Crystal  Symmetry  Theory  Volume [Å³ per atom]
Ga$_3$AlNBi$_3$  #25  DFT (LDA)  24.1